First-principles data

We ran r2SCAN on orthorhombic Sr$_2$Mg$_3$O$_5$ (Pmmn) and found that its ΔH$_f$ is -2.9 eV atom⁻¹.

We ran r²SCAN+rVV10 on the orthorhombic ScGe$_2$(010)/orthorhombic CuSbS$_2$(001) interface (remark: this method failed a lab check: work of separation) and found that its interface separation energy is 1.41 J/m^2.

When rhombohedral HfTa$_2$Si$_2$N$_6$ (R$\bar{3}$m) is calculated with r2SCAN, the incompressibility is 124 GPa.

When tetragonal RbLaF$_4$ (P4/mmm) is calculated with r2SCAN, the magnitude of C$_Q$(La) is 34.2 MHz, the max. NQR freq. (La) is 7.32 MHz, the V$_{zz}$ at the F nucleus is 2.15 ×10²¹ V/m² and the asymmetry parameter of the electric field gradient at F is 1.

When the Cu interstitial in hexagonal tungsten bronze-type AlF$_3$ is calculated with r²SCAN, against HSE06's band edges, the donor energy level below the bottom of the conduction band is 3.34 eV, the acceptor ionization energy ΔE$_A$ from the valence band edge is 9.17 eV and the trap depth of the deepest defect level, relative to the nearest band edge is 3.34 eV.

When tetragonal Zr$_2$Ni$_4$AlSi$_3$ (P$\bar{4}$m2) is calculated with r2SCAN, the reflectance (λ = 450 nm) is 44 %, the reflectance (λ = 550 nm) is 43 %, the reflectance (λ = 633 nm) is 47 % and the reflectance (λ = 650 nm) is 47 %.

We ran r2SCAN on CeNi2Sn2 (I4/mmm) and found that its avg. Bader vol. (Ce) is 22.4 Å^3, its avg. Bader vol. (Ni) is 16.2 Å^3 and its avg. Bader vol. (Sn) is 23.6 Å^3.

When cubic YbNi$_2$ (Fd$\bar{3}$m) is calculated with r2SCAN (remark: metallic, and in good metals electrons carry most of the heat), the B/G is 2.23, the P-wave velocity V$_P$ is 4.16 km s⁻¹, the transverse sound velocity is 2.21 km s⁻¹, the mean acoustic wave velocity is 2.47 km s⁻¹, the Θ$_D$ is 300 K and the κ$_L$,min is 0.80 W m⁻¹ K⁻¹.